First-principles data

Crystal, Symmetry, Case, Theory, Remark, Result
ThGe4S6, P-1, (30-1) face, r2SCAN+rVV10, perhaps lowered by a distortion, surface energy σ 0.2 J/m²
MgIrGa5, P4/mmm, -, r²SCAN, -, unscreened Drude ħω_p 5.08 eV; smallest principal Drude plasma energy ħω_p 4.55 eV; ħω of the lowest plasmon 14.69 eV; plasmonic quality factor −ε1/ε2 at 633 nm 0.02; fraction of incident sunlight absorbed by an opaque specimen 36 %; visible light transmittance of a 10 nm film 13 %
Na2SmBiS4, P2/m, -, r²SCAN, -, DOS effective mass md* of the conduction band 0.90 m_e; conduction band effective density of states Nc at 300 K 2.2e+19 cm^-3; spacing of the two lowest CBs 0.25 eV; effective mass (holes) 0.61 m_e; mdh* 0.81 m_e; effective density of states at the valence band edge at 300 K 1.8e+19 cm^-3
BaZr3O4F6, Fm-3m, -, r²SCAN, -, rigidity modulus 71.2 GPa; modulus of elasticity in tension 187 GPa; Poisson's ratio 0.31; crystallographic density Dx 5.83 g/cm³; bulk modulus 167 GPa; elastic anisotropy (universal index) 0.07
Rb2WCl6, C2/m, -, r2SCAN+U+rVV10, -, phonon cutoff frequency 347 cm-1; average phonon frequency 142 cm-1; Debye temperature ΘD based on the mean phonon frequency ⟨ω⟩ 272 K; largest phonon DOS gap 18 cm-1; ZPE 26.4 meV per atom; specific heat at constant volume at 298 K 0.375 J/(g K)
"glassy tantalum hafnium aluminum oxide (Hf/(Ta+Hf+Al) = 0.19, Al/(Ta+Hf+Al) = 0.09)", -, -, r2SCAN+rVV10, a learned potential made the glass, dens. 7.749 g/cm³; modulus of elasticity in tension 105.672 GPa; ⟨CN_cation⟩ 5.775; bond length averaged over all bonds 1.987 angstrom; energy of formation ΔEf -3.155 eV atom⁻¹
TiSn(PO4)2, P21/m, -, r2SCAN+rVV10, -, rigidity modulus 26.5 GPa; modulus of elasticity in tension 68.8 GPa; Poisson's ratio 0.30; crystallographic density Dx 3.77 g/cm³; bulk modulus 47.7 GPa; elastic anisotropy (universal index) 3.3
ErHCl, R-3m, holes, HSE06, -, thermoelectric power (TEP) at 600 K with doping of 1e+18 per cubic centimetre -30 μV K⁻¹; thermoelectric power (TEP) at 600 K with doping of 1e+19 per cubic centimetre -30 μV K⁻¹; thermoelectric power (TEP) at 600 K with doping of 1e+20 per cubic centimetre -27 μV K⁻¹; thermoelectric power (TEP) at 600 K with doping of 1e+21 per cubic centimetre 12 μV K⁻¹
MgPdCuO4, Imma, "Mg_Pd×, 28-atom cell, μi = μi(pure element)", PBEsol, doubtful, energy of formation -3.9 eV
Hf6PdIn2, P-62m, -, r²SCAN, -, electron occupation of the 5d subshell per hafnium atom 3.0; Hf 5d-band center vs. EF (occupied states) -1.60 eV; electron occupation of the 4d subshell per palladium atom 9.0; Pd 4d-band center vs. EF (occupied states) -4.44 eV; electron occupation of the 5s subshell per indium atom 1.1; In 5s-band center vs. EF (occupied states) -6.11 eV
Ca2CrNbO6, I4/m, -, r2SCAN+U, -, size of the Cr NMR quadrupolar coupling CQ 0.712 MHz; Cr NQR frequency ν_NQR (highest line) 0.356 MHz; principal EFG component Vzz at the Nb site 0.43 ×10²¹ V/m²; (Vxx − Vyy)/Vzz at the Nb site 0.00; size of the Nb NMR quadrupolar coupling CQ 3.30 MHz; Nb NQR frequency ν_NQR (highest line) 0.550 MHz
ScCoNiP2, I-4m2, -, r2SCAN + spin-orbit coupling, -, orbital moment of Ni for a-axis magnetisation 0.007 μB
Pd7In3, C2/m, -, r²SCAN, -, elastic stiffness constant C11 229 GPa; elastic stiffness constant C12 133 GPa; elastic stiffness constant C13 103 GPa; elastic stiffness constant C22 202 GPa; elastic stiffness constant C23 127 GPa; elastic stiffness constant C33 217 GPa
Mn2Co, Pnma, -, r²SCAN, -, mean Bader atomic volume of manganese 12.2 Å³; mean Bader atomic volume of cobalt 13.7 Å³
ordered AgAlSe0.5S1.5, C2, -, r²SCAN, -, CBM effective mass 0.23 m_e
LaFeAl2O6, R3, "neutral Al vacancy (site 2 of 2), 40-atom cell", r²SCAN, not the ground state, net μ_spin per cell 17 μB; maximum local spin moment 4.016 μB
Sc2TeO6, P42/mnm, Te vacancy, r2SCAN with HSE06 band edges, -, photoluminescence linewidth at 300 K for recombination of a conduction-band electron with the defect in charge state -3 0.80 eV
Sr3Mn2TaO9, P-3m1, -, r2SCAN+U, -, size of the Ta NMR quadrupolar coupling CQ 834 MHz; Ta NQR frequency ν_NQR (highest line) 178 MHz
Pd4Au3In4, Immm, -, r²SCAN, -, "plasma frequency 5.32 eV; vF,rms 8.45 ×10⁵ m/s; interconnect figure of merit ρλ 15.4 ×10⁻¹⁶ Ω m²; smallest principal plasma frequency 4.80 eV; largest principal plasma frequency 6.05 eV; resistivity–mean free path product along the best axis 12.3 ×10⁻¹⁶ Ω m²"
USeBr, P-1, -, r2SCAN+rVV10 shifted to the HSE06 gap, -, theoretical E_onset − Eg 0.08 eV; direct absorption edge (α = 10 μm⁻¹) 1.93 eV; direct absorption coefficient at 589 nm 21 per μm; maximum theoretical PV efficiency for a 0.5-micrometer-thick absorber (direct absorption only) 25.8 %
Sr4SbBiO, I4mm, -, PBEsol, -, volume 31 Å^3/atom
rhombohedral boron carbide, R-3m, "N_C, 6c position, (x, y, z) = (0, 0, 0.11)", HSE06, -, E(+1/0) - E_VBM 1.49 eV; donor ionization energy (+1/0) 1.04 eV
ordered HgS0.75Se0.25, I4/mmm, -, LDA, doubtful: it includes the strain energy of another functional's geometry, ΔHf -0.1 eV atom⁻¹
LaCoGe2Si, I4mm, -, PBEsol, -, mean density of states in a window of roughly ±0.4 eV centred on EF 0.376 states/eV per atom; maximum phonon frequency at Γ (simulation cell) 372.9 cm-1
PrErH2Cl4, P-6m2, "Mg_Pr, host decomposition products as atomic reservoirs", r2SCAN+rVV10 with HSE06 band edges, further charges may be stable, energy of formation for net charge +1 with the electron chemical potential at the VBM 1.09 eV; energy of formation for net charge -1 with the electron chemical potential at the VBM 5.02 eV
cubic PtP2(100) covered by cubic Ca(100), -, -, r2SCAN+rVV10, -, d_min (film–substrate) 2.69 angstrom; interface dipole Δ -2.70 eV
LaIrGe, I41md, -, r²SCAN, -, pressure shift rate of the highest-frequency vibrational mode 4.2 cm-1/GPa; mode Grüneisen parameter γ of the highest optical phonon 1.91; lowest Grüneisen parameter among modes from 50 cm-1 upward 0.5; B0 112 GPa
CaPt2Zn3, P6/mmm, -, PBEsol, -, mean density of states in a window of roughly ±0.2 eV centred on EF 0.326 states/eV per atom; modulus of rigidity (Hill average) 48.45 GPa; Young's modulus E in the Hill approximation 127.7 GPa; elastic modulus C11 158.2 GPa; elastic modulus C12 71.15 GPa; elastic modulus C13 95.18 GPa
TlCuPS3, P21/c, electron carriers, HSE06 + spin-orbit coupling, -, thermoelectric power (TEP) at 600 K with doping of 1e+18 per cubic centimetre -526 μV K⁻¹; thermoelectric power (TEP) at 600 K with doping of 1e+19 per cubic centimetre -332 μV K⁻¹; thermoelectric power (TEP) at 600 K with doping of 1e+20 per cubic centimetre -166 μV K⁻¹; thermoelectric power (TEP) at 600 K with doping of 1e+21 per cubic centimetre -70 μV K⁻¹
Sc3SiS2, Immm, -, r²SCAN, -, ΔHf -1.7 eV atom⁻¹
BaTa2Se6, C2/m, -, optB88-vdW, -, theoretical band gap Eg 0.8 eV
PtOF2, Pnnm, -, r2SCAN+rVV10, -, crystallographic density Dx 8.81 g/cm³; signed distance to the hull of all other phases (positive above) 4 meV per atom; atomisation energy per atom 3.85 eV atom⁻¹